We ran DFT-PBEsol on LiO₄Rh₂ (No. 227) and found that its formation energy per atom is -1.11 eV per atom.

We ran r²SCAN+U on NbNpO₆Rb (No. 74) and found that its formation energy per atom is -2.85 eV per atom.

We ran DFT-PBEsol on AlGa₂N₄Sc (No. 10) and found that its formation energy per atom is -0.90 eV per atom.

We ran DFT (LDA) on HgMg₃O₄ (No. 166) and found that its formation energy per atom is -2.61 eV per atom.

When Ag₃C₆KMnN₆ (No. 149) is calculated with DFT-r2SCAN, the formation energy per atom is 0.13 eV per atom.

We ran r²SCAN+rVV10 on C₁₃H₁₂ClNO (No. 2) and found that its formation energy per atom is -0.11 eV per atom.

We ran r²SCANh on Pt₅Se₄ (No. 14) and found that its formation energy per atom is -0.42 eV per atom. When Pt5Se4 (P21/c) is measured, the formation enthalpy is -63.4 kcal/mol (298 K).

We ran r²SCAN+U+rVV10 on Ca₃Cl₁₂CsCu₄ (No. 155) and found that its formation energy per atom is -1.71 eV per atom.

When SSe₃SiSn (No. 11) is calculated with DFT-r2SCAN (remark: doubtful: it includes the strain energy of another functional's geometry), the formation energy per atom is -0.40 eV per atom.

When Ag₄Au₃Mg₂ (No. 12) is calculated with DFT-PBEsol, the formation energy per atom is -0.29 eV per atom.

We ran DFT-r2SCAN on MgNi₄Y (No. 216) and found that its formation energy per atom is -0.34 eV per atom.

We ran DFT-r2SCAN on La2Ni3IrSn4 (P-4m2) and found that its formation energy per atom is -0.59 eV per atom.